DFT results

Compound; Space group; Case; Method; Result
TlCaVBr6; C2/c; -; r²SCAN+U+rVV10 shifted to the HSE06 gap; "refractive index at long wavelengths 1.97; electronic permittivity 3.88; refractive index at 589 nm 2.13; birefringence at long wavelengths 0.026; birefringence at 589 nm 0.091; onset of direct absorption at 1 per μm 2.20 eV"
Pb3Ge2Si; P3m1; on the lattice of Sn3Ge2Si; LDA; density of states within about 0.2 eV of the Fermi level 0.059 states/eV per atom
MgPtGa4; Cmcm; -; r2SCAN; "mean Bader charge (Mg) 1.59 e; mean Bader charge (Pt) -1.79 e; mean Bader charge (Ga) 0.05 e"
SrPtOsO6; P312; -; HSE06; computed band gap 1.18 eV
Pd6BP; R-3; -; r2SCAN; "plasma frequency 3.28 eV; rms Fermi velocity 3.44 ×10⁵ m/s; resistivity times mean free path 18.5 ×10⁻¹⁶ Ω m²; lowest plasma frequency 3.25 eV; highest plasma frequency 3.29 eV; resistivity times mean free path along best axis 17.7 ×10⁻¹⁶ Ω m²"
TiIrPtAu; Pmmm; -; optB88-vdW; formation energy -0.54 eV per atom
Au3InAl; P21/m; -; r2SCAN; "quadrupole coupling size (Al) 3.48 MHz; highest NQR line (Al) 0.988 MHz"
Y3IrGa3Sn2; P-62m; -; r2SCAN; "unscreened plasma energy of free electrons 3.10 eV; least unscreened plasma energy over polarisations 3.01 eV; lowest plasmon 14.43 eV; sunlight absorbed by an opaque piece 49 %; daylight through a 10 nm film 18 %; width of hyperbolic range 0.00 eV"